According to r2SCAN+U, NiIr₂F₈ (#12) has a hydrostatic pressure coefficient of the energy gap of 3.0 meV/GPa, a calculated volume deformation potential of the band gap aV of -0.32 eV, a calculated direct-gap volume deformation potential aV of -0.70 eV, a log-log slope of magnetic moment versus volume of 0.19 and an incompressibility K of 106 GPa. At the DFT (r2SCAN) level, InRuO₄ (#13) shows a hydrostatic pressure coefficient of the energy gap of 2.4 meV/GPa, a calculated volume deformation potential of the band gap aV of -0.45 eV, a calculated direct-gap volume deformation potential aV of -0.70 eV, a log-log slope of magnetic moment versus volume of 0.21 and an incompressibility K of 187 GPa. According to DFT (r2SCAN), CaPtF₅ (#15) has a hydrostatic pressure coefficient of the energy gap of -20.6 meV/GPa, a calculated volume deformation potential of the band gap aV of 1.53 eV, a calculated direct-gap volume deformation potential aV of 1.04 eV, a log-log slope of magnetic moment versus volume of 0.60 and an incompressibility K of 74.0 GPa. At the r2SCAN+rVV10 level, AgCd₂GaTe₄ (#121) shows a hydrostatic pressure coefficient of the energy gap of 72.3 meV/GPa, a calculated volume deformation potential of the band gap aV of -3.29 eV, a calculated direct-gap volume deformation potential aV of -3.29 eV and an incompressibility K of 45.5 GPa. At the DFT (r2SCAN) level, Al2C (P63/mmc) shows a hydrostatic pressure coefficient of the energy gap of -6.3 meV/GPa, a calculated volume deformation potential of the band gap aV of 0.82 eV, a calculated direct-gap volume deformation potential aV of 0.52 eV and an incompressibility K of 131 GPa. According to DFT (r2SCAN), Mg₂TaNi₃Sb₃ (#9) has a hydrostatic pressure coefficient of the energy gap of 6.5 meV/GPa, a calculated volume deformation potential of the band gap aV of -0.72 eV, a calculated direct-gap volume deformation potential aV of 0.14 eV and an incompressibility K of 112 GPa. According to DFT (r2SCAN), Ba₉Sc₂Si₆O₂₄ (#148) has a hydrostatic pressure coefficient of the energy gap of 28.4 meV/GPa, a calculated volume deformation potential of the band gap aV of -2.54 eV, a calculated direct-gap volume deformation potential aV of -2.10 eV and an incompressibility K of 89.5 GPa. According to r2SCAN+rVV10, ScI3 (R-3) has a hydrostatic pressure coefficient of the energy gap of -220 meV/GPa, a calculated volume deformation potential of the band gap aV of 3.10 eV, a calculated direct-gap volume deformation potential aV of 1.05 eV and an incompressibility K of 14.1 GPa. According to DFT (r2SCAN), CuFe₂S₄ (#160) has a hydrostatic pressure coefficient of the energy gap of 3.9 meV/GPa, a calculated volume deformation potential of the band gap aV of -0.42 eV, a calculated direct-gap volume deformation potential aV of -0.08 eV, a log-log slope of magnetic moment versus volume of 1.16 and an incompressibility K of 107 GPa. According to r2SCAN+U, SrCaNiF₆ (#163) has a hydrostatic pressure coefficient of the energy gap of 12.2 meV/GPa, a calculated volume deformation potential of the band gap aV of -0.79 eV, a calculated direct-gap volume deformation potential aV of -0.78 eV, a log-log slope of magnetic moment versus volume of -0.01 and an incompressibility K of 64.4 GPa. At the DFT (r2SCAN) level, TlV₃O₈ (#11) shows a hydrostatic pressure coefficient of the energy gap of -160 meV/GPa, a calculated volume deformation potential of the band gap aV of 4.44 eV, a calculated direct-gap volume deformation potential aV of 4.44 eV and an incompressibility K of 27.8 GPa. At the DFT (r2SCAN) level, K₄Nb₂Si₈O₂₃ (#2) shows a hydrostatic pressure coefficient of the energy gap of 47.4 meV/GPa, a calculated volume deformation potential of the band gap aV of -2.38 eV, a calculated direct-gap volume deformation potential aV of -2.45 eV and an incompressibility K of 50.2 GPa.